Simulation summary

Task: estimate the DFT (r2SCAN) result for monoclinic Cd5Mg2STe6 [#8] (+2% uniaxial strain along [010], other dimensions held).
Answer: calculated E_gap 1.38 eV

Q: What does DFT (r2SCAN) give for orthorhombic Ga3Ni [#63]?
A: The interband contribution to ε2 at 3 eV is 21 and the interband contribution to ε2 at 5 eV is 7.4.

Task: estimate the DFT (r2SCAN) result for TiPdPtAu [I-4m2].
Answer: electron-phonon interaction constant λel-ph 0.16, share of the total EPC constant due to the three lowest-frequency phonon branches 26 %, Tc 0.00 K, anisotropic Tc 0.00 K, Sommerfeld constant γ including the electron-phonon factor (1 + λ) 4.0 mJ/(K² mol of formula units) and D(EF) including both spins 0.37 per eV per atom

Task: estimate the DFT (PBEsol) result for orthorhombic NiTa [#62].
Answer: formation energy from the elements -0.20 eV atom⁻¹